DFT results

r2SCAN gives AsAtO5 (Cc, no. 9) a formation enthalpy of -0.78 eV/atom.

r2SCAN gives RhPd6Ag (P4/mmm, no. 123) an intensity reflection coefficient at 450 nm of 67 %, an intensity reflection coefficient at 550 nm of 69 %, an intensity reflection coefficient at 633 nm of 72 % and an intensity reflection coefficient at 650 nm of 72 %.

r2SCAN gives YMg2Pd (Cmcm, no. 63) a NN Mg–Pd separation of 2.78 Å and a NN Y–Pd separation of 2.95 Å.

r2SCAN predicts that SrZn2Al5 (Immm, no. 71) has a density of electronic states at ε_F of 0.24 per eV per atom.

r2SCAN predicts that BaCu12Si6 (R-3m, no. 166) has an intensity reflection coefficient at 450 nm of 49 %, an intensity reflection coefficient at 550 nm of 54 %, an intensity reflection coefficient at 633 nm of 53 % and an intensity reflection coefficient at 650 nm of 53 %.

r2SCAN+U predicts that MnAl2O4 (Imma) has a m_h* along b of 1.4 m₀ and a hole effective mass along the a axis of 2.0 m₀.

r2SCAN gives Zr2AgGe2 (P4/mbm, no. 127) a mean Zr Bader volume of 15.5 Å3, a mean Ag Bader volume of 20.8 Å3 and a mean Ge Bader volume of 20.5 Å3.

r2SCAN predicts that TiTaInC (P-6m2) (remark: metallic, and in good metals electrons carry most of the heat) has a κ_e (Wiedemann–Franz, 300 K) of 27 W/(m K), a Pugh's ratio B/G of 1.52, a longitudinal elastic wave velocity (v_l) of 5.66 km/s, a v_t of 3.35 km/s, a Debye velocity of 3.71 km/s, a Debye characteristic temperature of 446 K and a minimum lattice thermal conductivity κ_min of 1.1 W/(m K).